First-principles data

## O3RaSn (Pm-3m)
r2SCAN+SOC results
energy separation between the VBM and the split-off band: 0.018 eV
valence-band spin splitting: 0.00 meV
linear-in-k valence-band spin-splitting parameter: 0.00 eV Å
conduction-band spin splitting: 0.00 meV
linear spin-splitting coefficient of the conduction band: 0.00 eV Å

## AcBrFI (R3m)
r2SCAN+SOC results
energy separation between the VBM and the split-off band: 0.98 eV
valence-band spin splitting: 0.00 meV
conduction-band spin splitting: 0.00 meV

## sulvanite Cu3NbTe4
r2SCAN+SOC results
energy separation between the VBM and the split-off band: 0.26 eV
valence-band spin splitting: 2 meV
conduction-band spin splitting: 2 meV
linear spin-splitting coefficient of the conduction band: 0.11 eV Å

## pyrochlore La2O7Ti2 (Fd-3m)
r2SCAN+SOC results
energy separation between the VBM and the split-off band: 0.031 eV
valence-band spin splitting: 0.00 meV
linear-in-k valence-band spin-splitting parameter: 0.00 eV Å
conduction-band spin splitting: 0.00 meV
linear spin-splitting coefficient of the conduction band: 0.00 eV Å

## Al8As7Sb (F-43m)
r2SCAN+SOC results
energy separation between the VBM and the split-off band: 0.40 eV
valence-band spin splitting: 0.00 meV
conduction-band spin splitting: 0.00 meV

## Ag3NbS4 (P-43m)
r2SCAN+SOC results
energy separation between the VBM and the split-off band: 0.072 eV
valence-band spin splitting: 0.00 meV
conduction-band spin splitting: 0.00 meV

## As3PSn2Zn2 (C2)
r2SCAN+SOC results
energy separation between the VBM and the split-off band: 0.25 eV
valence-band spin splitting: 9 meV
linear-in-k valence-band spin-splitting parameter: 0.78 eV Å
conduction-band spin splitting: 2 meV
linear spin-splitting coefficient of the conduction band: 0.40 eV Å

## AsCa2PZn (P2_1/m)
r2SCAN+SOC results
energy separation between the VBM and the split-off band: 0.17 eV
valence-band spin splitting: 0.00 meV
linear-in-k valence-band spin-splitting parameter: 0.00 eV Å
conduction-band spin splitting: 0.00 meV
linear spin-splitting coefficient of the conduction band: 0.00 eV Å

## elpasolite AlF6K2Li
r2SCAN+SOC results
energy separation between the VBM and the split-off band: 0.033 eV
valence-band spin splitting: 0.00 meV
linear-in-k valence-band spin-splitting parameter: 0.00 eV Å
conduction-band spin splitting: 0.00 meV
linear spin-splitting coefficient of the conduction band: 0.00 eV Å

## AsBaLi2PSr (P3m1)
r2SCAN+SOC results
energy separation between the VBM and the split-off band: 0.19 eV
valence-band spin splitting: 0.00 meV
conduction-band spin splitting: 0.00 meV

## BrClFLa (R3m)
r2SCAN+SOC results
energy separation between the VBM and the split-off band: 0.46 eV
valence-band spin splitting: 15 meV
linear-in-k valence-band spin-splitting parameter: 0.17 eV Å